## (0 1 3) orthorhombic La4S3Te3 surface (#26)
r²SCAN+rVV10 results
remark: may be polar
surface energy: 0.71 J/m2